[DFT (r2SCAN)] Rh2Bi3 in P63/mmc: reflectance at a wavelength of 450 nm = 49 %, reflectance at a wavelength of 550 nm = 60 %, reflectance at a wavelength of 633 nm = 68 %, reflectance at a wavelength of 650 nm = 69 %
[r2SCAN+rVV10] AuNb2Te4 in P3m1: reflectance at a wavelength of 450 nm = 38 %, reflectance at a wavelength of 550 nm = 44 %, reflectance at a wavelength of 633 nm = 44 %, reflectance at a wavelength of 650 nm = 43 %
[DFT (r2SCAN)] Sc4In3Si in Pmm2: reflectance at a wavelength of 450 nm = 43 %, reflectance at a wavelength of 550 nm = 46 %, reflectance at a wavelength of 633 nm = 44 %, reflectance at a wavelength of 650 nm = 43 %
[DFT (r2SCAN)] Sc3P2Se in P63/mmc: reflectance at a wavelength of 450 nm = 34 %, reflectance at a wavelength of 550 nm = 31 %, reflectance at a wavelength of 633 nm = 30 %, reflectance at a wavelength of 650 nm = 30 %